{"formula": "CaYAgTe2Se", "sg": "Cmcm", "xc": "r2SCAN+rVV10", "vibrational entropy (50 K) [J/(mol K)]": 41.4, "vibrational entropy (100 K) [J/(mol K)]": 109.2, "vibrational entropy (200 K) [J/(mol K)]": 200.4, "vibrational entropy (298 K) [J/(mol K)]": 258.0, "vibrational entropy (600 K) [J/(mol K)]": 361.2, "vibrational entropy (1000 K) [J/(mol K)]": 437.4}
{"formula": "tetragonal spinel Rh2CuO4", "xc": "DFT-r2SCAN", "vibrational entropy (50 K) [J/(mol K)]": 8.4, "vibrational entropy (100 K) [J/(mol K)]": 32.2, "vibrational entropy (200 K) [J/(mol K)]": 84.0, "vibrational entropy (298 K) [J/(mol K)]": 130.9, "vibrational entropy (600 K) [J/(mol K)]": 235.9, "vibrational entropy (1000 K) [J/(mol K)]": 321.3}
{"formula": "orthorhombic HfCaO3", "xc": "DFT-r2SCAN", "vibrational entropy (50 K) [J/(mol K)]": 6.0, "vibrational entropy (100 K) [J/(mol K)]": 26.0, "vibrational entropy (200 K) [J/(mol K)]": 69.5, "vibrational entropy (298 K) [J/(mol K)]": 106.0, "vibrational entropy (600 K) [J/(mol K)]": 182.5, "vibrational entropy (1000 K) [J/(mol K)]": 244.0, "observed": "standard entropy = 100.5 J/(mol K) (298 K)"}
{"formula": "Zr3O3N2", "sg": "Cmcm", "xc": "DFT-r2SCAN", "vibrational entropy (50 K) [J/(mol K)]": 6.4, "vibrational entropy (100 K) [J/(mol K)]": 29.6, "vibrational entropy (200 K) [J/(mol K)]": 88.8, "vibrational entropy (298 K) [J/(mol K)]": 142.4, "vibrational entropy (600 K) [J/(mol K)]": 260.8, "vibrational entropy (1000 K) [J/(mol K)]": 357.6}
{"formula": "antifluorite CoLi6O4", "xc": "r2SCAN+U", "vibrational entropy (50 K) [J/(mol K)]": 3, "vibrational entropy (100 K) [J/(mol K)]": 22, "vibrational entropy (200 K) [J/(mol K)]": 88, "vibrational entropy (298 K) [J/(mol K)]": 157, "vibrational entropy (600 K) [J/(mol K)]": 317, "vibrational entropy (1000 K) [J/(mol K)]": 450}
{"formula": "Li3AlMo2O14As2", "sg": "P-1", "xc": "DFT-r2SCAN", "vibrational entropy (50 K) [J/(mol K)]": 18, "vibrational entropy (100 K) [J/(mol K)]": 84, "vibrational entropy (200 K) [J/(mol K)]": 240, "vibrational entropy (298 K) [J/(mol K)]": 381, "vibrational entropy (600 K) [J/(mol K)]": 695, "vibrational entropy (1000 K) [J/(mol K)]": 957}
{"formula": "RhLaO3", "sg": "Pnma", "xc": "DFT-r2SCAN", "vibrational entropy (50 K) [J/(mol K)]": 7.5, "vibrational entropy (100 K) [J/(mol K)]": 28.0, "vibrational entropy (200 K) [J/(mol K)]": 71.5, "vibrational entropy (298 K) [J/(mol K)]": 108.0, "vibrational entropy (600 K) [J/(mol K)]": 185.0, "vibrational entropy (1000 K) [J/(mol K)]": 246.0}
{"formula": "KBiP2Se6", "sg": "P21", "xc": "r2SCAN+rVV10", "vibrational entropy (50 K) [J/(mol K)]": 70, "vibrational entropy (100 K) [J/(mol K)]": 164, "vibrational entropy (200 K) [J/(mol K)]": 297, "vibrational entropy (298 K) [J/(mol K)]": 385, "vibrational entropy (600 K) [J/(mol K)]": 552, "vibrational entropy (1000 K) [J/(mol K)]": 678}
{"formula": "ullmannite-type IrBiS", "xc": "DFT-r2SCAN", "vibrational entropy (50 K) [J/(mol K)]": 9.6, "vibrational entropy (100 K) [J/(mol K)]": 31.5, "vibrational entropy (200 K) [J/(mol K)]": 69.6, "vibrational entropy (298 K) [J/(mol K)]": 96.0, "vibrational entropy (600 K) [J/(mol K)]": 146.1, "vibrational entropy (1000 K) [J/(mol K)]": 183.9}
{"formula": "Ga4GeSb2Se", "sg": "I-42m", "xc": "r2SCAN+rVV10", "vibrational entropy (50 K) [J/(mol K)]": 41.6, "vibrational entropy (100 K) [J/(mol K)]": 110.4, "vibrational entropy (200 K) [J/(mol K)]": 220.0, "vibrational entropy (298 K) [J/(mol K)]": 293.6, "vibrational entropy (600 K) [J/(mol K)]": 428.8, "vibrational entropy (1000 K) [J/(mol K)]": 529.6}
{"formula": "NiAs-type MgSe", "sg": "P63/mmc", "xc": "DFT-r2SCAN", "vibrational entropy (50 K) [J/(mol K)]": 4.8, "vibrational entropy (100 K) [J/(mol K)]": 19.6, "vibrational entropy (200 K) [J/(mol K)]": 45.8, "vibrational entropy (298 K) [J/(mol K)]": 63.8, "vibrational entropy (600 K) [J/(mol K)]": 97.4, "vibrational entropy (1000 K) [J/(mol K)]": 122.6, "observed": "MgSe (rock salt, Fm-3m): standard entropy = 62.76 J/(mol K) (298 K)"}
{"formula": "InAlO3", "sg": "R-3", "xc": "DFT-r2SCAN", "vibrational entropy (50 K) [J/(mol K)]": 3.5, "vibrational entropy (100 K) [J/(mol K)]": 15.0, "vibrational entropy (200 K) [J/(mol K)]": 47.0, "vibrational entropy (298 K) [J/(mol K)]": 78.5, "vibrational entropy (600 K) [J/(mol K)]": 151.0, "vibrational entropy (1000 K) [J/(mol K)]": 211.5}